{"formula": "As3Mg2Mn2Rb", "sg": "No. 99", "xc": "DFT (r2SCAN)", "net spin moment [μ_B/atom]": 0.00}
{"formula": "CeNi2P2", "sg": "No. 139", "xc": "DFT (r2SCAN)", "net spin moment [μ_B/atom]": 0.00}
{"formula": "CTi7", "sg": "No. 160", "xc": "DFT (PBEsol)", "net spin moment [μ_B/atom]": 0.00}
{"formula": "ClN9O31Zn5", "sg": "No. 1", "xc": "r2SCAN+rVV10", "net spin moment [μ_B/atom]": 0.00}
{"formula": "Ge2LaMn2", "sg": "No. 139", "case": "(101) facet, 11.3 Å slab", "xc": "DFT (PBEsol)", "net spin moment [μ_B/atom]": 0.93}
{"formula": "V3O2N2H", "sg": "P-6m2", "xc": "DFT (PBE)", "net spin moment [μ_B/atom]": 0.00}
{"formula": "FLi4MnO4", "sg": "No. 82", "xc": "hybrid DFT (HSE06)", "net spin moment [μ_B/atom]": 0.20}
{"formula": "Yb2Tl", "sg": "P63/mmc", "xc": "DFT (r2SCAN)", "remark": "the magnetic order is undecided", "net spin moment [μ_B/atom]": 0.09}
{"formula": "Ho4O9Ra3", "sg": "No. 155", "xc": "DFT (r2SCAN)", "remark": "4f moments left out", "net spin moment [μ_B/atom]": 0.00}
{"formula": "Ba3Fe2MnO9", "sg": "No. 164", "xc": "DFT (r2SCAN)", "remark": "the magnetic order is undecided", "net spin moment [μ_B/atom]": 0.42}
{"formula": "HfMgS4Tl2", "sg": "No. 15", "xc": "r2SCAN+rVV10", "net spin moment [μ_B/atom]": 0.00}
{"formula": "nickel trifluoride", "sg": "No. 19", "xc": "r2SCAN+U", "net spin moment [μ_B/atom]": 0.25}
{"formula": "NdCrO3", "sg": "Pnma", "xc": "DFT (PBE)", "remark": "4f moments left out", "net spin moment [μ_B/atom]": 0.00}
{"formula": "Co4Ge2Hf", "sg": "No. 136", "xc": "DFT (PBE)", "net spin moment [μ_B/atom]": 0.00}
{"formula": "As2Na2Sn", "sg": "No. 33", "xc": "r2SCAN+rVV10", "net spin moment [μ_B/atom]": 0.00}
{"formula": "tricalcium tungstate", "sg": "No. 14", "xc": "r2SCAN+U", "net spin moment [μ_B/atom]": 0.00}
{"formula": "CaB2H6", "sg": "R-3", "xc": "DFT (r2SCAN)", "net spin moment [μ_B/atom]": 0.00}
{"formula": "Ti5SiTe2", "sg": "I4/mcm", "xc": "DFT (r2SCAN)", "net spin moment [μ_B/atom]": 0.00}
{"formula": "(HNO3)2(Cl2)", "sg": "P-1", "xc": "r2SCAN+D4", "net spin moment [μ_B/atom]": 0.00}
{"formula": "Li2MnV3O8", "sg": "R3", "xc": "r2SCAN+U", "net spin moment [μ_B/atom]": 0.00}
{"formula": "Be2H5Li", "sg": "No. 4", "xc": "DFT (PBE)", "net spin moment [μ_B/atom]": 0.00}
{"formula": "CuF6Mn2", "sg": "No. 5", "xc": "r2SCAN+U", "remark": "the magnetic order is undecided", "net spin moment [μ_B/atom]": 0.26}
{"formula": "CaSc2S4", "sg": "Pnma", "xc": "DFT (r2SCAN)", "net spin moment [μ_B/atom]": 0.00}
{"formula": "O6Pb3W", "sg": "No. 1", "xc": "DFT (r2SCAN)", "net spin moment [μ_B/atom]": 0.00}